{"compound": "La2ZnIn3", "space_group": "Cm", "method": "DFT (PBEsol)", "unit cell volume (12 atoms) [Å³]": 310.0, "volume per atom [Å³]": 25.83}
{"compound": "Mg2PtPd", "space_group": "I4/mmm", "method": "SCAN+rVV10", "unit cell volume (Z = 2) [Å³]": 119.8}
{"compound": "Nb2CO2", "space_group": "R-3m", "method": "r²SCAN+rVV10", "unit cell volume (hexagonal axes) [Å³]": 178.9, "number of atoms in the cell": 15}
{"compound": "LuHBr2", "space_group": "R3m", "method": "vdW-DF-cx", "unit cell volume (hexagonal axes) [Å³]": 249.6, "number of atoms in the cell": 12}
{"compound": "RbCeIn2Br6", "space_group": "R3", "method": "r²SCAN+U", "unit cell volume (hexagonal axes, 30 atoms) [Å³]": 1234, "volume per atom [Å³]": 41.12}
{"compound": "MnCo", "space_group": "Pmma", "method": "hybrid DFT (HSE06)", "unit cell volume (4 atoms) [Å³]": 39.39}
{"compound": "Nd5AsSe4", "space_group": "Immm", "method": "DFT (r2SCAN)", "unit cell volume [Å³]": 536.0, "number of atoms in the cell": 20}
{"compound": "Al3InGa6P10", "space_group": "P1", "method": "DFT (PBEsol)", "unit cell volume [Å³]": 413.7, "number of formula units Z": 1, "volume per atom [Å³]": 20.68}
{"compound": "AlVTe2O8", "space_group": "P21/c", "method": "optB88-vdW", "unit cell volume [Å³]": 625.0, "number of atoms in the cell": 48, "volume per atom [Å³]": 13.02}
{"compound": "Mg2GeO4", "space_group": "Fd-3m", "method": "PET-OMat-S (machine-learned potential)", "unit cell volume (56 atoms) [Å³]": 581.5}
{"compound": "CrPtSe4", "space_group": "P2/m", "method": "rev-vdW-DF2", "unit cell volume (6 atoms) [Å³]": 122.4}
{"compound": "VPtPd12Al12", "space_group": "R-3", "method": "DFT (PBE)", "unit cell volume (hexagonal axes) [Å³]": 1153, "number of formula units Z": 3}
{"compound": "B1-MoN", "space_group": "Fm-3m", "method": "DFT (r2SCAN)", "unit cell volume (8 atoms) [Å³]": 81.17, "volume per atom [Å³]": 10.15}
{"compound": "TaSi2C3", "space_group": "P3m1", "method": "DFT (PBEsol)", "unit cell volume [Å³]": 138.5, "number of atoms in the cell": 12}
{"compound": "alpha-HgI2", "method": "MACE-MPA-0+D3(BJ) (machine-learned potential)", "unit cell volume (6 atoms) [Å³]": 243.1}
{"compound": "LaGd3O6", "space_group": "Pm", "method": "MACE-MPA-0 (machine-learned potential)", "unit cell volume (10 atoms) [Å³]": 150.1}